Simulation summary

r2SCAN+rVV10, averaged at 300 K run on GaGeSe in No. 166 finished: average hole effective mass = 0.26 m_0
r2SCAN+rVV10, averaged at 300 K run on defect chalcopyrite mercury gallium selenide finished: average hole effective mass = 0.70 m_0
r2SCAN, averaged at 300 K run on AlPS4 in I222 finished: average hole effective mass = 1.93 m_0
a calculation of effective masses (r2SCAN on HSE06's structure, without spin-orbit coupling) run on BaGa2O4 in Cm finished: average hole effective mass = 2.78 m_0, conduction-band density of states effective mass = 0.39 m_0, electron effective mass in the lightest direction = 0.38 m_0, maximum directional electron effective mass = 0.41 m_0, CB to CB+1 separation ΔE at the CBM k-point = 2.91 eV, DOS effective mass md* for holes = 5.16 m_0
r2SCAN, averaged at 300 K run on KZn4P3 in No. 166 finished: average hole effective mass = 0.511 m_0
r2SCAN+rVV10, averaged at 300 K run on Ba2Cd2SbAs2 in C2/m finished: average hole effective mass = 0.36 m_0
r2SCAN, averaged at 300 K run on molybdomenite (lead selenite) finished: average hole effective mass = 1.791 m_0
a calculation of effective masses (r2SCAN on HSE06+D3's structure, without spin-orbit coupling) run on TlSbI4 in No. 4 finished: average hole effective mass = 1.65 m_0, conduction-band density of states effective mass = 1.35 m_0, electron effective mass in the lightest direction = 0.50 m_0, maximum directional electron effective mass = 1.83 m_0, CB to CB+1 separation ΔE at the CBM k-point = 0.02 eV, DOS effective mass md* for holes = 1.92 m_0
r2SCAN+rVV10, averaged at 300 K run on BaGa2Te4 in No. 66 finished: average hole effective mass = 0.77 m_0
r2SCAN+rVV10, averaged at 300 K run on mercury(II) bromide iodide in No. 59 finished: average hole effective mass = 0.94 m_0
a calculation of effective masses (r2SCAN on HSE06+D3's structure, without spin-orbit coupling) run on chalcopyrite cadmium tin phosphide in No. 122 finished: average hole effective mass = 0.39 m_0, conduction-band density of states effective mass = 0.09 m_0, electron effective mass in the lightest direction = 0.09 m_0, maximum directional electron effective mass = 0.10 m_0, CB to CB+1 separation ΔE at the CBM k-point = 0.72 eV, DOS effective mass md* for holes = 0.45 m_0; vs experiment: electron mass = 0.036 m_e (chalcopyrite, 300 K)
a calculation of effective masses (r2SCAN on HSE06's structure, without spin-orbit coupling) run on Hg2AlPSe2 in No. 44 finished: average hole effective mass = 0.31 m_0, conduction-band density of states effective mass = 0.09 m_0, electron effective mass in the lightest direction = 0.08 m_0, maximum directional electron effective mass = 0.11 m_0, CB to CB+1 separation ΔE at the CBM k-point = 2.30 eV, DOS effective mass md* for holes = 0.58 m_0
a calculation of effective masses (r2SCAN on HSE06's structure, without spin-orbit coupling) run on Li5Al3Si2P2 in No. 137 finished: average hole effective mass = 0.45 m_0, conduction-band density of states effective mass = 0.51 m_0, electron effective mass in the lightest direction = 0.29 m_0, maximum directional electron effective mass = 0.67 m_0, CB to CB+1 separation ΔE at the CBM k-point = 0.24 eV, DOS effective mass md* for holes = 1.32 m_0
r2SCAN+rVV10, averaged at 300 K run on W2XeS4 in No. 187 finished: average hole effective mass = 1.14 m_0
a calculation of effective masses (r2SCAN on HSE06's structure, without spin-orbit coupling) run on CaSnN2 in No. 166 finished: average hole effective mass = 0.78 m_0, conduction-band density of states effective mass = 0.21 m_0, electron effective mass in the lightest direction = 0.21 m_0, maximum directional electron effective mass = 0.23 m_0, CB to CB+1 separation ΔE at the CBM k-point = 2.30 eV, DOS effective mass md* for holes = 4.04 m_0
r2SCAN, averaged at 300 K run on AgScO2 in No. 194 finished: average hole effective mass = 2.03 m_0